DFT results

At the PBEsol level, Ag [Fm-3m, #225] shows a unit cell volume (4 atoms) of 66.49 Å³ and a volume per atom of 16.62 Å³.